First-principles data

zinc-blende HgS
functional: r²SCAN+rVV10 with HSE06 band edges
EC − EF at the n-type dopability limit: -1.00 eV

Ba2InNbO6 (space group Fm-3m)
functional: r²SCAN with HSE06 band edges
EC − EF at the n-type dopability limit: 1.12 eV

NaBS2 (space group R-3c)
functional: r²SCAN with HSE06 band edges
EC − EF at the n-type dopability limit: 1.30 eV

C4H5AgN2 (space group P21/c)
functional: r²SCAN+rVV10 with HSE06 band edges
EC − EF at the n-type dopability limit: 1.61 eV